Computed values

According to DFT-r2SCAN, Ir₂Mg₂Si (C2/c, no. 15) has a mean Bader charge on magnesium atoms of 1.61 e, a mean Bader charge on iridium atoms of -2.34 e and a mean Bader charge on silicon atoms of 1.45 e.

At the DFT-HSE06 level, LiTlSrF6 (P312) shows a theoretical band gap of 5.67 eV.

At the r2SCAN+rVV10 and r2SCAN level, AlInSe₃ (Cmc2₁, no. 36) shows a ν of the strongest IR band of 388 cm-1, an intensity of the strongest IR band of 427 km/mol, a sum of infrared (IR) band intensities of 1472 km/mol and a maximum polar LO phonon wavenumber of 420 cm-1.

According to DFT-r2SCAN, CaSi₄Sr (I4̄m2, no. 119) has an imaginary part of the interband dielectric function at 3 eV of 11 and an imaginary part of the interband dielectric function at 5 eV of 7.7.

According to DFT-r2SCAN, Ag₃Mg₂O₆Pt (C2/m, no. 12) has a C11 of 181 GPa, a C12 of 70.6 GPa, a C13 of 86.2 GPa, a C22 of 180 GPa, a C23 of 85.8 GPa and a C33 of 380 GPa.

According to DFT-r2SCAN, Ag₂HgS₃SeSi (Cm, no. 8) has a bulk modulus K of 54 GPa.

At the rMS-RPBEl level, C₂Si₇Sn (Imm2, no. 44) shows a heat of formation of 0.28 eV atom⁻¹.

At the r2SCAN + SOC level, holes in Cu2InAlSe2S2 (P1) (remark: The undoped crystal's own electrons and holes change the coefficient by 10 μV/K or more up to 10¹⁸ per cm³ at 900 K, and the second set's often at heavier doping and lower temperature too. Those values hang on the gap, and on giving electrons and holes the same relaxation time. r2SCAN usually makes a gap too narrow. HSE06 gives these bands a gap of 1.71 eV) shows a highest power factor normalised by the relaxation time at 300 K of 16 ×10¹⁰ W/(m K² s), a highest power factor normalised by the relaxation time at 600 K of 40 ×10¹⁰ W/(m K² s) and a highest power factor normalised by the relaxation time at 900 K of 56 ×10¹⁰ W/(m K² s).

According to DFT-PBEsol, Bi₄Pd₃PtY₄ (P4̄3m, no. 215) has a bulk modulus K of 91 GPa.

At the r2SCAN+rVV10 level, P-4m2 Ga2AsP(100) [zincblende (110)] on P-4m2 InGaP2(112) [zincblende (110)], fit 3 shows an ideal work of separation of 1.94 J m-2, a shortest interfacial contact distance of 2.35 angstrom and an interfacial dipole shift of 0.07 eV.

At the DFT-r2SCAN level, CoGa₅Ta (P4/mmm, no. 123) shows a heat of formation of -0.13 eV atom⁻¹.

According to r2SCAN+rVV10, tellurium (Pnnm, no. 58) has a n(Te 5s) per atom summed over filled states of 1.9, an occupied Te 5s band centre relative to E_F of -11.38 eV, a n(Te 5p) per atom summed over filled states of 4.0 and an occupied Te 5p band centre relative to E_F of -3.07 eV.

At the r2SCAN+rVV10 level, Bi₅CsTi₃ (P6/mmm, no. 191) shows an average interband contribution to Im(ε) in the 800–2500 nm range of 14.

According to DFT-r2SCAN, BaPt(PO4)2 (C2/m) has a P–O nearest-neighbor distance of 1.51 angstrom, a Pt–O nearest-neighbor distance of 1.98 angstrom and a Ba–O nearest-neighbor distance of 2.77 angstrom.

According to revPBE+D3, Li₂O₆TeW (P2₁/c, no. 14) has a heat of formation of -1.84 eV atom⁻¹.

At the r2SCAN+U+rVV10 level, Cl₆UV (C2/m, no. 12) shows an effective mass of electrons at an angle of 4° to [101] of 18 m_e.

According to r2SCAN with HSE06 band edges, La on Sb's site in LaSb3O9 (Cmcm) (site 4a at 0 0 0) (remark: further charges may be stable) has a (-/2-) level relative to the valence band maximum of 1.25 eV and a (-/2-) level's depth below the conduction band minimum of 2.26 eV.

At the r2SCAN+rVV10 level, CsPbPSe4 (P21/m) shows a heat of formation of -0.70 eV atom⁻¹.

At the DFT-r2SCAN level, HoPbZr₂ (Cmcm, no. 63) shows a bulk modulus K of 78 GPa.

At the DFT-r2SCAN level, HgPb₃Se₄ (P4/mmm, no. 123) shows a heat of formation of -0.51 eV atom⁻¹.

At the r2SCAN0 level, O₄Sn₂Ti (P4₂/mbc, no. 135) shows a cell volume per atom of 15.1 Å3/atom.

According to r2SCAN+rVV10, the orthorhombic La₃TaO₇(001)/cubic La₂Hf₂O₇(110) interface has a work of separation W_sep of 1.71 J m-2 and a shortest interfacial contact distance of 1.93 angstrom.

According to DFT-r2SCAN, O₈Sr₆Ti (Fm3̄m, no. 225) (at 300 kelvin) has a median mean free path of heat carriers of 38 nm, a median v_g of heat-carrying phonons of 3.2 km s⁻¹ and a median phonon lifetime (heat-carrying modes) of 10 ps.

According to r2SCAN+SOC, hcp iridium (P6₃/mmc, no. 194) ((112̄0) plane strained biaxially by +3.6%, remaining dimensions unchanged) has a density of states within about 0.2 eV of the Fermi energy of 1.300 states/eV per atom and an average band velocity magnitude at E_F of 4.519 10⁵ m/s.

At the r2SCAN+rVV10 with HSE06 band edges level, Se vacancy in Ag2CdSiTe2Se2 (C2) (in the growth that favours it most) shows a formation energy in the +2 charge state with the Fermi level at the valence band maximum of 1.22 eV, a formation energy in the 0 charge state with the Fermi level at the valence band maximum of 1.16 eV, a formation energy in the -1 charge state with the Fermi level at the valence band maximum of 2.25 eV and a formation energy in the -2 charge state with the Fermi level at the valence band maximum of 3.65 eV.

At the r2SCAN+rVV10 level, CoAl(110) on Hf-ended SrHfO3(101) (orthorhombic perovskite structure) shows an interfacial spacing d of 2.09 angstrom.

At the DFT-r2SCAN level, AsBiCa₄O (I4mm, no. 107) (remark: signs depend on the cell's orientation) shows a Pockels tensor component r13 (electronic part) of 0.25 pm/V, a Pockels tensor component r33 (electronic part) of -0.54 pm/V and a Pockels tensor component r51 (electronic part) of 0.27 pm/V.

According to r2SCAN+U, CrF₆GaIn (C2, no. 5) has a distance to the convex hull of 84 meV/atom and a density ρ of 3.90 g/cc.

At the DFT-r2SCAN level, lanthanum dioxymonocyanamide (P3̄m1, no. 164) (at 300 kelvin) shows a phonon frequency below which 50% of the heat is carried of 71 cm-1 and a phonon frequency below which 90% of the heat is carried of 148 cm-1.

At the r2SCAN+U level, Zn2Co3O8 (P63mc) shows a Pugh ratio (K/G) of 2.58, a compressional wave velocity of 6.90 km s⁻¹, a sound velocity v_T (shear mode) of 3.49 km s⁻¹, an average acoustic velocity of 3.91 km s⁻¹, a Debye temperature (Θ_D) of 545 K and a κ_min of 1.7 W/m-K.

According to r2SCAN+rVV10 with HSE06 band edges, a MoSSe/GaGeTe van der Waals heterostructure (remark: this method failed a lab check: barrier for holes) has a valence band offset of the bottom layer with respect to the top layer of 0.233 eV.

According to DFT-r2SCAN, N₈Ti₇V (Fm3̄m, no. 225) has a bulk modulus K of 290 GPa.